Simulation summary

compound  space group  theory  result
InCu2  C2/c  r²SCAN+rVV10  density of states N(E) averaged over approximately E_F ± 0.4 eV 0.268 states/eV per atom
AuCr2Se4  Fd-3m  r²SCAN+SOC  density of states N(E) averaged over approximately E_F ± 0.4 eV 0.345 states/eV per atom; maximum site-projected spin moment 3.115 Bohr magnetons; maximum absolute m_orb over all atomic sites 0.036 Bohr magnetons